cubic Bi3 Th1 in Pm-3m, no. 221
functional: r2SCAN+rVV10
unit cell volume (Z = 1): 119.5 Å³

trigonal Au1 Mn3 Zn2 in P-3m1, no. 164
functional: SevenNet-l3i5 (machine-learned potential)
unit cell volume: 88.16 Å³
number of formula units Z: 1
volume per atom: 14.69 Å³

orthorhombic O8 Ti3 Zr1 in Amm2, no. 38
functional: PET-MAD-S 1.6 (machine-learned potential)
unit cell volume: 266.6 Å³
number of formula units Z: 2

orthorhombic As1 Sc1 Zr2 in Cmcm, no. 63
functional: MACE-MPA-0 (machine-learned potential)
unit cell volume (16 atoms): 336.5 Å³

orthorhombic Ba1 Ca1 Te3 Zn1 in Pnma, no. 62
functional: r2SCAN
unit cell volume (Z = 4): 813.6 Å³

monoclinic Ag3 Al4 Cu1 Mg4 in P2/m, no. 10
functional: SevenNet-0 (machine-learned potential)
unit cell volume: 215.2 Å³
number of atoms in the cell: 12

cubic Co1 F6 Hf1 in Fm-3m, no. 225
functional: r2SCAN+rVV10
unit cell volume (32 atoms): 513.3 Å³

tetragonal As1 La1 Rh1 in I41md, no. 109
functional: r2SCAN+rVV10
unit cell volume (12 atoms): 261.2 Å³